{"compound": "hexagonal Ga₄Pt₆Ca", "space_group": "P6̄m2", "method": "r2SCAN", "density of electronic states at εF [per eV per atom]": 0.32}
{"compound": "tetragonal Al₈Mn₄Th", "space_group": "I4/mmm", "method": "r2SCAN", "Th 6d orbital occupancy per atom": 3.2, "normalized first moment of the occupied Th 6d projected density of states about EF [eV]": -2.83, "Th 5f orbital occupancy per atom": 0.5, "normalized first moment of the occupied Th 5f projected density of states about EF [eV]": -1.57, "Mn 3d orbital occupancy per atom": 5.8, "normalized first moment of the occupied Mn 3d projected density of states about EF [eV]": -2.59}
{"compound": "magnetite (Fe3O4)", "space_group": "Fd-3m", "method": "PBE", "lattice constant a [Å]": 8.387, "measured": "a = 8.39 Å (magnetite)"}
{"compound": "cubic AlCuNiZr", "space_group": "F4̄3m", "system": "ε_biax = -0.75% in the (001) plane", "method": "HSE06", "computed Eg [eV]": 0.00}
{"compound": "tetragonal Mn₂ScB₂", "space_group": "I4/mmm", "method": "r2SCAN", "shear elastic modulus [GPa]": 121, "modulus of elasticity [GPa]": 283}
{"compound": "amorphous SiO₂/largely crystalline HfO₂ with a mixed oxide layer of 75% Ce and 25% V", "method": "r2SCAN", "remark": "a learned potential made the glass", "threshold voltage shift ΔVth [V]": -0.461, "extra thickness [Å]": 3.149, "E_form per cation w.r.t. crystalline oxide [eV]": 0.378}
{"compound": "AgHg2GaS4", "space_group": "I-42m", "method": "PBEsol", "incompressibility [GPa]": 65}
{"compound": "orthorhombic IrRu₅Tc₂", "space_group": "Amm2", "method": "r2SCAN", "DOS at the Fermi level (SOC included) [per eV per atom]": 0.68}
{"compound": "YMgGa", "space_group": "P-62m", "method": "HSE06 with spin–orbit coupling", "undoped Seebeck coefficient at 300 K [uV/K]": -11, "undoped Seebeck coefficient at 600 K [uV/K]": -22, "undoped Seebeck coefficient at 900 K [uV/K]": -28}
{"compound": "triclinic Al₂BaGeS₆", "space_group": "P1", "method": "r2SCAN", "average longitudinal optical (LO) phonon energy [meV]": 22}
{"compound": "tetragonal BeCo₂(107) surface", "space_group": "I4/mmm", "method": "r2SCAN", "vacuum work function [eV]": 4.79}
{"compound": "TlNdMo2O8", "space_group": "P4/nnc", "method": "r2SCAN", "phonon cut-off frequency ν_max [1/cm]": 939, "mean phonon frequency [1/cm]": 346, "first-moment Debye temperature [K]": 664, "largest gap in the vibrational density of states (VDOS) [1/cm]": 386, "vibrational energy at 0 K [meV atom⁻¹]": 64.3, "isochoric specific heat capacity (298 K) [J g⁻¹ K⁻¹]": 0.344}
{"compound": "Al0.75Ir0.25F3", "space_group": "R-3c", "system": "random alloy", "method": "r2SCAN", "ΔE_mix [meV atom⁻¹]": 27.1, "alloy interaction parameter [eV per shared site]": 0.578, "ρ_calc [g/cm³]": 4.75, "volume in excess of the Vegard's law prediction [%]": -1.1}
{"compound": "orthorhombic FeBi₃O₆", "space_group": "Cmc2₁", "method": "r2SCAN+U", "splitting between the top valence band and the next same-spin band [eV]": 0.17}
{"compound": "defect chalcopyrite In₂CdTe₄", "method": "MS2", "E_form [eV/atom]": -0.33}
{"compound": "cubic SnCe₃", "space_group": "Pm3̄m", "method": "r2SCAN", "incompressibility [GPa]": 38}
{"compound": "triclinic Al₁₁Co₇Ge", "space_group": "P1̄", "system": "far configuration", "method": "PET-OMAD-S (machine-learned potential)", "pair association energy (negative favors association) [eV]": 0.030}
{"compound": "rhombohedral RhCo₂Sc₄", "space_group": "R3̄m", "method": "r2SCAN", "volume [Å³ per atom]": 17.6}
{"compound": "ZrTe2", "space_group": "R-3m", "system": "+1.2% uniaxial strain along [11-20]", "method": "r2SCAN+D3(BJ)", "remark": "without LO-TO splitting", "ω_max(Γ) [1/cm]": 213}
{"compound": "orthorhombic InScGe", "space_group": "Cmcm", "method": "r2SCAN", "unscreened intraband plasma energy [eV]": 3.78, "minimum principal-axis bare plasma energy ħω_p,min [eV]": 3.46, "lowest-energy plasmon [eV]": 14.12, "solar-weighted absorptance of an optically thick sample [%]": 41, "daylight transmission at 10 nm thickness [%]": 17, "hyperbolic spectral bandwidth Δ(ħω) [eV]": 0.00}
{"compound": "triclinic FeCuF₅", "space_group": "P1̄", "method": "r2SCAN+U", "C11 [GPa]": 183, "C12 [GPa]": 14.8, "C13 [GPa]": 25.3, "C22 [GPa]": 45.2, "C23 [GPa]": 34.4, "C33 [GPa]": 100}
{"compound": "orthorhombic BiPbCs", "space_group": "P2₁2₁2₁", "method": "HSE06", "computed minimum direct band gap [eV]": 1.33, "computed SOC-corrected band gap [eV]": 1.08}
{"compound": "hexagonal Xe", "space_group": "P6₃/mmc", "system": "(0001)-plane biaxial strain: -3.6%, cell clamped out of plane", "method": "TASK", "computed lowest direct band-gap energy E_dir [eV]": 9.970, "measured": "unstrained Xe (solid, Fm-3m): band gap = 9.27 eV"}
{"compound": "rhombohedral Hf₂CrN₄", "space_group": "R3m", "method": "r2SCAN", "remark": "the magnetic order is undecided", "largest site-resolved magnetic moment [μB]": 1.72, "saturation magnetisation μ_0M_s [T]": 0.26, "absolute spin polarisation at the Fermi level [%]": 58, "FM stabilisation energy against the most favourable competing order [meV per magnetic atom]": 0.0}